DFT results

Compound	Symmetry	Case	Functional	Result
LiAgZnSiSe₃Te	P1, triclinic	-	DFT-r2SCAN	lowest optical phonon at the zone centre (negative if imaginary) 46.57 cm⁻¹
η-AuSn₄	Ccce, orthorhombic	under uniaxial strain of +0.8% in the [001] direction	PET-OMat-S (machine-learned potential)	lowest optical phonon at the zone centre (negative if imaginary) 26.96 cm⁻¹
WC-type MoN	P-6m2	-	DFT-r2SCAN	lowest optical phonon at the zone centre (negative if imaginary) 497.5 cm⁻¹
Ca₂AuSn	P4/mmm, tetragonal	-	PET-OMAD-S (machine-learned potential)	lowest optical phonon at the zone centre (negative if imaginary) 64.47 cm⁻¹
CsTl₂InBr₄	P2/m, monoclinic	with the lattice vectors of RbTl₂InBr₄	DFT-PBEsol	lowest optical phonon at the zone centre (negative if imaginary) -26.94 cm⁻¹; mean electronic relative permittivity 4.878; long-wavelength refractive index (mean over directions) 2.209
Hg4MgSe2Te3	Imm2	-	DFT-PBEsol	lowest optical phonon at the zone centre (negative if imaginary) 15.21 cm⁻¹
Ba₆SeTe₃S₂	C2, monoclinic	-	PET-MAD-S 1.6 (machine-learned potential)	lowest optical phonon at the zone centre (negative if imaginary) 48.77 cm⁻¹
Rb₂LiScH₆	Fm-3m, cubic	-	DFT-r2SCAN	lowest optical phonon at the zone centre (negative if imaginary) 93.09 cm⁻¹
SrZrSi2O7	C2	+2% biaxial strain in the (001) plane	DFT-r2SCAN	lowest optical phonon at the zone centre (negative if imaginary) 47.40 cm⁻¹; mean electronic relative permittivity 3.191; long-wavelength refractive index (mean over directions) 1.786
MgZnSeTe	R3m, rhombohedral	-	WC	lowest optical phonon at the zone centre (negative if imaginary) 39.50 cm⁻¹
rutile vanadium dioxide	P4₂/mnm, tetragonal	-	N12	lowest optical phonon at the zone centre (negative if imaginary) -280.7 cm⁻¹
Ti₂Ru₃IrAl₂	P4/mmm, tetragonal	-	PET-OMAD-S (machine-learned potential)	lowest optical phonon at the zone centre (negative if imaginary) 79.34 cm⁻¹